Calculated properties

Calculations on LaNi4Ga in P-6m2 with r2SCAN yield an E_f of -0.37 eV/atom.

Calculations on monoclinic NaZn₂GaBr₆ in C2/c with r²SCAN+rVV10 yield a mean energy of the filled bromine 4p states measured from the valence band edge of -2.64 eV.

Calculations on Ac2Al9 in I4/mmm with r2SCAN yield an atomic volume of 22.2 Å³ per atom.

With r2SCAN, we obtain for monoclinic Cu₂AgAu₆ in C2/m a 44 component of the elastic stiffness tensor in Voigt notation of 41.7 GPa, a 55 component of the elastic stiffness tensor in Voigt notation of 23.7 GPa, a 66 component of the elastic stiffness tensor in Voigt notation of 39.1 GPa, a 15 component of the elastic stiffness tensor in Voigt notation of 7.1 GPa, a 25 component of the elastic stiffness tensor in Voigt notation of 5.3 GPa and a 35 component of the elastic stiffness tensor in Voigt notation of -9.3 GPa.

With r2SCAN, we obtain for tetragonal BaRhIn₅ in P4/mmm an unscreened intraband plasma energy of 4.69 eV, a minimum unscreened plasma energy over polarizations of 4.18 eV, a first (lowest) plasmon energy of 11.27 eV, a −ε1/ε2 at 633 nm of 0.62, a percentage of solar radiation absorbed by an opaque slab of 34 % and a luminous transmittance T_lum for a 10 nm thin film of 26 %.

With r²SCAN+rVV10, we obtain for tetragonal CdZnTe₂ (100) [zincblende (110)] grown on monoclinic Ag₂SiS₃ (001) a work of separation W_sep of 0.34 J/m2, a shortest nearest-neighbour distance across the interface of 2.66 Å and a potential step due to the interface dipole of 0.29 eV.

With r2SCAN, we obtain for Mn2Fe21B6 in Fm-3m a Drude plasma energy ħΩ_p of 3.03 eV, an RMS Fermi velocity of 2.22 ×10⁵ m/s, a product of electrical resistivity ρ and carrier mean free path λ of 16.1 ×10⁻¹⁶ Ω m² and a transport spin polarization of 75 %.

When KHO (P21/m) is measured, the refractive index is 1.486 (at 589 nm, least principal value). With r2SCAN, we obtain for monoclinic KHO in P2₁ a mean high-frequency relative permittivity of 2.366 and an isotropically averaged refractive index n(λ → ∞) of 1.538.

With r2SCAN, we obtain for orthorhombic Y₃RuPt₂ in Cmmm an E_f of -0.98 eV/atom.

With r2SCAN, we obtain for cubic Sc₄Hf₁₂ON₁₅ in Im3̄m (spin-unpolarized) an E_f of -2.04 eV/atom.

With HSE06, we obtain for LiBa4YIr2O12 in R-3m a calculated Eg of 1.73 eV.

Calculations on L12 NbIr₃ (P = 2 GPa) with PBEsol (remark: without LO-TO splitting) yield an ω_max(Γ) of 177 1/cm.

With r2SCAN, we obtain for monoclinic Na₃PdO₄ in P2/c a ⟨V_Bader⟩(Na) of 7.8 Å³, a ⟨V_Bader⟩(Pd) of 11.0 Å³ and a ⟨V_Bader⟩(O) of 14.5 Å³.

With LDA, we obtain for trigonal V₂MnS₄Se₂ in P3m1 a calculated Eg of 0.00 eV.

Calculations on Ca2Pt2Cd in Immm with r2SCAN yield a real part of the dielectric function at 633 nm of 0.72 and an imaginary part of the dielectric constant at a wavelength of 633 nm of 12.

Calculations on cubic Ba₂GaTaO₆ in Fm3̄m with HSE06 yield a calculated min. direct gap of 5.58 eV, a calculated E_gap with SO coupling of 5.48 eV, a density of 7.91 g/cm3 and an energy above the convex hull of competing phases of 6 meV/atom.

With r2SCAN, we obtain for hexagonal YZrPd₄Al₂ in P6̄m2 a DOS at the Fermi level of 0.62 per eV per atom.

Calculations on pseudo-hollandite RbCr₅Se₈ with r2SCAN yield a 11 component of the elastic stiffness tensor in Voigt notation of 92.4 GPa, a 12 component of the elastic stiffness tensor in Voigt notation of 29.1 GPa, a 13 component of the elastic stiffness tensor in Voigt notation of 30.6 GPa, a 22 component of the elastic stiffness tensor in Voigt notation of 119 GPa, a 23 component of the elastic stiffness tensor in Voigt notation of 30.8 GPa and a 33 component of the elastic stiffness tensor in Voigt notation of 87.2 GPa.

Calculations on MgZnS2 in Pmc21 (-3.6% uniaxial strain along [010], other dimensions held) with TASK yield a hole effective mass mh* harmonically averaged over directions of 0.764 m₀.

Calculations on interstitial Ni in amorphous In2O3 (mean over sites) with HSE06 (remark: this method failed its lab check; a learned potential made the glass; only 1 of 6 sites gave a value) yield an effective Hubbard correlation energy U of the defect in the +1 charge state of 0.28 eV.

Calculations on the (110) surface plane of monoclinic Ca₂RuRhO₆ in C2/m (11.9 Å thin film) with HSE06 (remark: doubtful: it includes the strain energy of another functional's geometry) yield a γ_surf of 1.61 J/m2.

Calculations on the O self-interstitial in corundum-type Mg₄Ta₂O₉ with r²SCAN with HSE06 band edges (remark: further charges may be stable) yield a number of unpaired electrons (q = +1) of 1, a number of unpaired electrons (q = 0) of 0.00 and a number of unpaired electrons (q = -2) of 0.00.

Calculations on tetragonal Rb₂NiF₅ in P4/mmm (ferromagnetic configuration) with WC yield a magnetic moment per atom of 0.01 μ_B/atom.

Calculations on orthorhombic Y₃PdPt₂ in Cmmm with r2SCAN yield a calculated Eg of 0.00 eV.

Calculations on a Ge substitutional on Si in tetragonal Ir₂Ni₄GaSi in P4̄m2 (on 1 of 4 sublattice sites) with r2SCAN yield a density of states N(E) averaged over approximately EF ± 0.4 eV of 0.736 states/eV per atom, a spin polarisation of the electronic states near the Fermi level of -50.19 %, a total spin moment per cell of 10.49 μB and a largest single-site spin moment (m_max) of 0.819 μB.

Calculations on hcp Er (101̄0) grown on hexagonal Al₅C₃N (0001) with r²SCAN+rVV10 yield a shortest nearest-neighbour distance across the interface of 2.50 Å and a potential step due to the interface dipole of 0.619 eV.

Calculations on bilayer V₂NiSe₄ with r²SCAN+rVV10 (remark: this method failed a lab check: work of separation) yield an ideal work of separation of 0.371 J/m2.

With r2SCAN, we obtain for Sc2SiAs in Cmcm an rms Fermi velocity of 4.56 10⁵ m/s, an ωp (E ∥ a) of 2.46 eV, a plasma frequency along the b axis of 2.31 eV and a ħω_p,c of 3.63 eV.

Calculations on the (0001) surface of Sc4RuCu2Ga in R-3m (ending in half a plane of Ga over Sc) with r2SCAN yield a tensile surface stress τ averaged over in-plane directions of 1.4 N/m.

With r²SCAN with HSE06 band edges, we obtain for a N-on-Al antisite in monoclinic GaAl₂N₃ in Cm (Wyckoff site 2a, x = 0.67, y = 0, z = 0.33) (remark: further charges may be stable) a (+2/+1) double donor level above the valence band of 0.98 eV, a (+2/+1) double donor level below the conduction band of 3.71 eV, a (+1/0) donor level above the valence band of 2.30 eV, a (+1/0) donor level below the conduction band of 2.38 eV, a (0/-1) acceptor level above the valence band of 2.62 eV and a (0/-1) acceptor level below the conduction band of 2.06 eV.

Calculations on tetragonal MnRuAl₂ in P4/mmm with PBEsol+DMFT at 600 K with a fixed double counting yield a percentage of magnetic-ion-derived states at the poorer edge of the DMFT gap Eg, reported as 0 if Eg is zero or set by a wide band of 0.00 % and a DMFT lasting moment m averaged over the Mn sites of 2.58 μB.

With r2SCAN, we obtain for orthorhombic Pd₂Au₂Sn in Imma a number of 4d electrons per palladium atom in filled states of 9.4, a band center ε_4d − EF of occupied Pd states of -2.81 eV, a number of 5d electrons per gold atom in filled states of 9.7, a band center ε_5d − EF of occupied Au states of -4.41 eV, a number of 5s electrons per tin atom in filled states of 1.5 and a band center ε_5s − EF of occupied Sn states of -7.75 eV.